DFT results

crystal & space group & case & functional & remark & result \\
\hline
FeTlO2 & #62 & - & r²SCAN+U & - & net magnetic moment 0.00 μB/atom \\
YCu$_{2}$Au$_{4}$Al & No. 166 & - & r²SCAN & - & elastic constant (C11) 194 GPa; elastic constant (C12) 98.2 GPa; elastic constant (C13) 96.1 GPa; elastic constant (C33) 110 GPa; elastic constant (C44) 22.3 GPa; elastic constant (C14) -20.1 GPa \\
Sc$_{6}$NiTe$_{2}$ & No. 189 & (11-20) surface, top layer Sc, then 2 Sc and, on the other side, top layer Sc, then 2 Sc and NiTe$_{2}$ & r²SCAN & - & mean surface energy 1.03 J/m²; mean tensile surface stress averaged over directions 0.1 N/m \\
Cs$_{2}$CuBr$_{4}$ & No. 62 & - & HSE & - & sizes of the largest moments within atomic spheres (Cu) 0.60 μB \\
Rb$_{3}$SrPb$_{2}$F$_{9}$ & No. 164 & - & r²SCAN shifted to the HSE06 gap with spin–orbit coupling & - & refractive index at long wavelengths 1.57; electronic permittivity 2.46; refractive index at 589 nm 1.60; birefringence at long wavelengths 0.003; birefringence at 589 nm 0.005; Abbe number 29 \\
Rb$_{2}$SrI$_{3}$Br & No. 71 & - & r²SCAN+rVV10 & - & hole mass (along c) 2.1 m_e; hole mass (along b) 2.2 m_e; hole mass (along a) 6.1 m_e \\
Li$_{2}$RaGeS$_{4}$ & No. 121 & - & r²SCAN & - & energy above hull 0.0 meV/atom; cohesive energy 3.96 eV/atom; density 3.88 g/cm³; formation energy with spin-orbit coupling -1.416 eV/atom \\
HfTi$_{2}$Ru$_{3}$ & No. 123 & - & PET-OMAD-S (machine-learned potential) & - & lowest optical phonon at the zone centre (negative if imaginary) 87.12 cm⁻¹ \\
SnF$_{3}$ & No. 167 & - & r²SCAN+rVV10 & - & density 3.79 g/cm³; energy above competing phases 194 meV/atom; cohesive energy 3.95 eV/atom; states at Fermi level 0.17 per eV per atom \\
La$_{6}$Ru$_{2}$PdBr$_{3}$ & No. 12 & 99Ru Mössbauer resonance & r²SCAN+rVV10 & - & isomer shift against Ru metal (Ru) 0.52 mm/s; quadrupole coupling (Ru) -0.57 mm/s; field gradient Vzz (Ru) -7.35 ×10²¹ V/m²; field gradient's asymmetry (Ru) 0.80 \\
CsAu$_{3}$Se$_{2}$ & No. 164 & - & r²SCAN+rVV10 & - & mean phonon frequency (Cs) 52 cm-1; mean phonon frequency (Au) 69 cm-1; mean phonon frequency (Se) 164 cm-1 \\
Li$_{5}$Fe$_{3}$Sn$_{2}$O$_{10}$ & No. 2 & - & r²SCAN+U shifted to the HSE06 gap & - & refractive index at long wavelengths 2.04; electronic permittivity 4.16; refractive index at 589 nm 1.86; birefringence at long wavelengths 0.144; birefringence at 589 nm 0.528; onset of direct absorption at 1 per μm 1.71 eV \\
Mg$_{2}$CdSe$_{3}$ & No. 9 & - & DD-r²SCANH with spin-orbit coupling & - & theoretical band gap 3.51 eV \\
Mg2SeTe & I-42d & - & HSE03 & - & theoretical band gap 3.02 eV \\
Zn3BeSe4 & P-4m2 & - & HSE06 with spin-orbit coupling where it matters, averaged at 300 K, over all directions & - & mean hole mass in HSE06 0.59 mₑ \\
CuAuAl$_{2}$O$_{4}$ & No. 187 & - & r²SCAN & - & strongest Raman line 738 cm-1; strongest Raman line percent of area 65; strongest Raman line efficiency 490 ×10⁻⁹ per cm per sr; total Raman efficiency 750 ×10⁻⁹ per cm per sr; mean electronic permittivity 6.51 \\
film of orthorhombic ZrPtGe(100) on orthorhombic Y$_{4}$C$_{5}$(100) & - & - & r²SCAN+rVV10 & - & work of separation 2.03 J/m²; shortest distance across 2.19 Å; contact potential 0.178 eV \\
InAlTe$_{3}$ & No. 9 & (010) surface & r²SCAN & - & surface ionization energy 5.22 eV \\
NiPd$_{14}$Ga & No. 38 & - & r²SCAN with spin–orbit coupling & - & orbital moments (spins along c, Ni) 0.066 μB; orbital moments (spins along b, Ni) 0.071 μB \\
CdZn$_{4}$Te$_{4}$S & No. 44 & vacant sulfur site, growth conditions giving the lowest defect formation energy & r²SCAN+rVV10 with HSE06 band edges & - & formation energy with Fermi level at valence band top (charge +2) 0.45 eV; formation energy with Fermi level at valence band top (charge +1) 1.37 eV; formation energy with Fermi level at valence band top (charge 0) 1.26 eV; formation energy with Fermi level at valence band top (charge -1) 2.84 eV; formation energy with Fermi level at valence band top (charge -2) 4.47 eV \\
film of cubic CoSi$_{2}$(110) on tetragonal NiSi$_{3}$P$_{4}$(102) & - & - & r²SCAN+rVV10 & - & shortest distance across 2.20 Å; interface dipole 0.08 eV \\
AlSe & P-6m2 & - & r²SCAN+rVV10 & - & energy above hull 11 meV/atom; cohesive energy 4.04 eV/atom; density 3.52 g/cm³ \\
Cu2Ga2SeTe3 & C2 & - & revPBE0+SOC & - & theoretical band gap 1.73 eV \\
InGa$_{5}$AlSb$_{7}$ & No. 8 & tin at the antimony position (site 4 of 7), substituted fraction x = 1/21 & r²SCAN+SOC & doubtful: it includes the strain energy of another functional's geometry & substitution energy 0.60 eV \\